First-principles data

compound, symmetry, functional, mean distance from the Ca site to its 7 nearest neighbours [Å]
Ca6SiGe5, C2, DFT-r2SCAN, 3.139